Q: What does DFT-r2SCAN give for BaPd(PO4)2 [C2/m, #12] (absolute temperature 300 K)?
A: The heat capacity at constant volume (C_v) is 2.06 MJ/(m³ K).

Q: What does DFT-r2SCAN give for BaB12H12 [P31c, #159] (absolute temperature 300 K)?
A: The heat capacity at constant volume (C_v) is 1.36 MJ/(m³ K) and the heat-capacity-weighted relative anharmonic linewidth (% of phonon frequency) is 1.2.

Task: estimate the r2SCAN+U result for β-VO(SO4) [Pnma] (at 300 K).
Answer: heat capacity at constant volume (C_v) 2.25 MJ/(m³ K)

Q: What does DFT-r2SCAN give for Cu3Mo2O9 [P-1] (at 300 K)?
A: The heat capacity at constant volume (C_v) is 2.33 MJ/(m³ K).